Computed values

Crystal & Space group & Method & Result \\
\hline
CuFeO$_2$ (cuprous ferrite) & Amm2 & r2SCAN+U & cell volume V (8 atoms) 82.80 Å³ \\
FeCoNi2 & Cmcm & r2SCAN & cell volume (16 atoms) 172.8 Å³ \\
ScCuIn$_2$ & I4/mmm & r2SCAN & volume of the conventional unit cell (Z = 4) 310.4 Å³; volume per atom 19.40 Å³ \\
Mg6GaSn & Amm2 & PET-MAD-S 1.6 (machine-learned potential) & conventional cell volume 346.6 Å³; number of atoms in the cell 16 \\
Bi2ScGaO6 & R3 & vdW-DF3-opt2 & unit-cell volume (hexagonal axes) 387.3 Å³; number of atoms in the cell 30 \\
α-rhodium(III) oxide & - & SCAN & cell volume V (hexagonal axes, Z = 6) 316.2 Å³; volume per atom 10.54 Å³ \\
HfZrSi & Ima2 & r2SCAN & unit-cell volume (Z = 4) 227.7 Å³; volume per atom 18.98 Å³ \\
MgNi$_4$Sb & F-43m & PET-OMat-S (machine-learned potential) & unit cell volume (Z = 4) 326.2 Å³ \\
TiCo$_4$Ni & F-43m & PBEsol & unit cell volume (Z = 4) 273.5 Å³; volume per atom 11.39 Å³ \\
orthorhombic Al1 Li2 S4 Sc1 & Imma & r2SCAN & unit-cell volume 539.2 Å³; number of atoms in the cell 32; volume per atom 16.85 Å³ \\
HfZrNbSe$_6$ & P3m1 & rev-vdW-DF2 & unit cell volume 213.9 Å³; number of atoms in the cell 9 \\
NaLaHfNbO$_6$ & F-43m & PBE & volume of the conventional unit cell (Z = 4) 537.3 Å³ \\
Ta(AsO$_3$)(TeO$_3$) & P2$_1$ & r2SCAN+rVV10 & unit cell volume 262.8 Å³; number of atoms in the cell 18 \\
NbTi$_5$C$_3$N$_3$ & P4mm & HSE06 & volume of the unit cell (12 atoms) 118.2 Å³ \\
Be$_2$SnGeP$_4$ & I-4 & PET-OMAD-S (machine-learned potential) & volume of the unit cell 294.2 Å³; number of formula units Z 2 \\
Cd3Mg2Se3TeS & Cm & PBEsol & unit-cell volume 554.2 Å³; number of atoms in the cell 20 \\
Be$_3$BN$_3$ & P6$_3$/mmc & PBE & unit cell volume (14 atoms) 108.6 Å³ \\
Sr3Ta2O2N4 & I4/mmm & r2SCAN & cell volume (22 atoms) 334.6 Å³ \\
CuSnBi & P-43m & TM & conventional cell volume (12 atoms) 281.1 Å³ \\
ZnS (zinc sulfide) & P3m1 & r2SCAN & volume of the conventional unit cell (Z = 8) 313.1 Å³ \\
BaAu$_2$AlSn & P4/nmm & r2SCAN & cell volume V (Z = 2) 245.2 Å³ \\
cubic perovskite lead zirconate & - & CHGNet 0.3.0 (machine-learned potential) & unit cell volume 74.67 Å³; number of formula units Z 1 \\
Mg$_4$ZnO$_5$ & C2/m & HSE06 & conventional cell volume 187.4 Å³; number of formula units Z 2 \\
YCuSn & P6$_3$/mmc & r2SCAN+rVV10 & conventional cell volume 129.3 Å³; number of formula units Z 2 \\